Calculated properties

formula & space group & functional & remark & formation energy [eV per atom] \\
\hline
C6H4KNO3 & P21/c & r2SCAN+rVV10 & - & -0.35 \\
LiCd₂InSe₄ (lithium cadmium indium selenide) & Pmn2₁, orthorhombic & r2SCAN & - & -0.91 \\
IrSe₂ (iridium selenide) & Pnma, orthorhombic & optB86b-vdW & - & -0.32 \\
VMoB₂ (vanadium molybdenum boride) & Amm2, orthorhombic & mBEEF & - & -0.66 \\
Fe-Pd-Pt compound FePdPt & Cmmm, orthorhombic & r2SCAN & - & -0.25 \\
NaNpCl₅ (sodium neptunium chloride) & C2/c, monoclinic & r2SCAN+rVV10 & - & -2.13 \\
Pd₅Ag₂Sb (palladium silver antimonide) & I4/mmm, tetragonal & SCAN+rVV10 & doubtful: it includes the strain energy of another functional's geometry & -0.25 \\
Ca3MgIr3 & Cmcm & r2SCAN & - & -0.45 \\